VCrP4 (Cm); DFT-r2SCAN; density of states at the Fermi level: 0.15 per eV per atom
GaCo<sub>2</sub> (Pnma); DFT-r2SCAN; density of states at the Fermi level: 0.36 per eV per atom
PdNi<sub>2</sub>Y<sub>2</sub> (Immm); DFT-r2SCAN; density of states at the Fermi level: 0.81 per eV per atom
Mo<sub>5</sub>W (Cmmm); DFT-r2SCAN; density of states at the Fermi level: 0.50 per eV per atom